Simulation summary

When Pt₂Pd₃ (I4/mmm, #139) is calculated with SevenNet-l3i5 (machine-learned potential), the unit cell volume (10 atoms) is 155.1 Å³.

We ran PET-OMat-S (machine-learned potential) on SrMgPdSnGe (C222₁, #20) and found that its unit cell volume is 470.2 Å³ and its number of atoms in the cell is 20.

When Li2CoBr4 (P2/m) is calculated with r2SCAN+U, the unit cell volume is 161.5 Å³ and the number of formula units Z is 1.

We ran PET-OMat-S (machine-learned potential) on Ge₇Si₅ (P3m1, #156) and found that its unit cell volume (12 atoms) is 267.2 Å³.